{"formula": "Ca4SiN4", "sg": "P-43m", "xc": "DFT (PBEsol)", "unit cell volume (Z = 1) [Å³]": 125.7}
{"formula": "Sr2MgN6C6O6", "sg": "R-3", "xc": "r2SCAN+D3(BJ)-ATM", "unit cell volume (hexagonal axes, Z = 3) [Å³]": 659.4}
{"formula": "Ta4NbIr5", "sg": "P4/mmm", "xc": "PET-OMat-S (machine-learned potential)", "unit cell volume [Å³]": 161.5, "number of atoms in the cell": 10}
{"formula": "ZrMo2B2", "sg": "I4/mmm", "xc": "r2SCAN meta-GGA", "unit cell volume (Z = 2) [Å³]": 129.2}
{"formula": "CaPbTi2O6", "sg": "P4/mmm", "xc": "DFT (PBEsol)", "unit cell volume (10 atoms) [Å³]": 117.1, "volume per atom [Å³]": 11.71}
{"formula": "Ti2Se3S", "sg": "Cm", "xc": "r2SCAN+rVV10", "unit cell volume (12 atoms) [Å³]": 257.5}
{"formula": "ordered Ga0.5Al0.5N", "sg": "Pna2_1", "xc": "r2SCAN meta-GGA", "unit cell volume (16 atoms) [Å³]": 174.5}
{"formula": "KHg2RuCl8", "sg": "P-1", "xc": "r2SCAN+rVV10", "unit cell volume (12 atoms) [Å³]": 323.2}
{"formula": "ordered In0.25Ga0.5Al0.25As", "sg": "I-4", "xc": "PET-OMat-S+D3(BJ) (machine-learned potential)", "unit cell volume [Å³]": 387.0, "number of atoms in the cell": 16, "volume per atom [Å³]": 24.19}
{"formula": "TaCoAl", "sg": "P-62m", "xc": "DFT (PBEsol)", "unit cell volume (Z = 3) [Å³]": 125.0}
{"formula": "Hf2RuN3", "sg": "Immm", "xc": "DFT-LDA", "unit cell volume [Å³]": 127.6, "number of formula units Z": 2}
{"formula": "zirconium diantimonide", "sg": "I4/mcm", "xc": "HSE06 hybrid DFT", "unit cell volume [Å³]": 286.9, "number of formula units Z": 4, "volume per atom [Å³]": 23.91}
{"formula": "Pb2SnNbO6", "sg": "P4/mmm", "xc": "DFT (PBEsol)", "unit cell volume (Z = 1) [Å³]": 135.4, "volume per atom [Å³]": 13.54}
{"formula": "Ag3SbTe4", "sg": "C2/m", "xc": "HSE12", "unit cell volume (Z = 2) [Å³]": 428.7}
{"formula": "TaW2Mo", "sg": "C2/c", "xc": "DFT (PBEsol)", "unit cell volume (16 atoms) [Å³]": 256.3, "volume per atom [Å³]": 16.02}
{"formula": "SrRh2Ga9", "sg": "P6/mmm", "xc": "r2SCAN meta-GGA", "unit cell volume [Å³]": 221.6, "number of atoms in the cell": 12}
{"formula": "AgSbO2", "sg": "Pnma", "xc": "r2SCAN meta-GGA", "unit cell volume [Å³]": 270.2, "number of atoms in the cell": 16, "volume per atom [Å³]": 16.89}
{"formula": "Cd2ReC2", "sg": "Imm2", "xc": "DFT (PBEsol)", "unit cell volume [Å³]": 184.5, "number of formula units Z": 2}
{"formula": "Sr4PtAu", "sg": "P4/mmm", "xc": "rev-vdW-DF2", "unit cell volume [Å³]": 207.6, "number of atoms in the cell": 6, "volume per atom [Å³]": 34.60}
{"formula": "Zn(HCO2)(OH)", "sg": "Cc", "xc": "r2SCAN meta-GGA", "unit cell volume (28 atoms) [Å³]": 281.7}
{"formula": "CsSn2PCl6", "sg": "P4/mmm", "xc": "PET-OMAD-S (machine-learned potential)", "unit cell volume (10 atoms) [Å³]": 303.9}
{"formula": "Ta3SI7", "sg": "Cm", "xc": "r2SCAN+rVV10", "unit cell volume [Å³]": 670.6, "number of formula units Z": 2, "volume per atom [Å³]": 30.48}
{"formula": "CoCu", "sg": "P-6m2", "xc": "r2SCAN meta-GGA", "unit cell volume [Å³]": 22.50, "number of atoms in the cell": 2}
{"formula": "SrHgF4", "sg": "Cmcm", "xc": "PET-MAD-S 1.6 (machine-learned potential)", "unit cell volume [Å³]": 433.8, "number of atoms in the cell": 24}
{"formula": "cadmium iodide", "sg": "P4_2/nmc", "xc": "optB86b-vdW", "unit cell volume [Å³]": 243.7, "number of formula units Z": 2, "volume per atom [Å³]": 40.62}
{"formula": "wurtzite AlSb", "sg": "P63mc", "xc": "PET-OMat-S (machine-learned potential)", "unit cell volume (Z = 2) [Å³]": 120.9}
{"formula": "Ca2LaS3", "sg": "P-3m1", "xc": "PET-OMat-S (machine-learned potential)", "unit cell volume [Å³]": 144.1, "number of formula units Z": 1}
{"formula": "KNaPH", "sg": "P3m1", "xc": "MACE-MPA-0 (machine-learned potential)", "unit cell volume [Å³]": 91.64, "number of atoms in the cell": 4}
{"formula": "O3-NaRhO2", "sg": "R-3m", "xc": "DFT (PBEsol)", "unit cell volume (hexagonal axes, Z = 3) [Å³]": 128.4}
{"formula": "B2 NiMn", "sg": "Pm-3m", "xc": "MEAM (force field)", "unit cell volume [Å³]": 23.36, "number of atoms in the cell": 2}
{"formula": "Cs2BaSn2O6", "sg": "I4/mmm", "xc": "r2SCAN meta-GGA", "unit cell volume (22 atoms) [Å³]": 417.1}
{"formula": "Bi5O7I", "sg": "Ibca", "xc": "r2SCAN+rVV10", "unit cell volume [Å³]": 1991, "number of atoms in the cell": 104}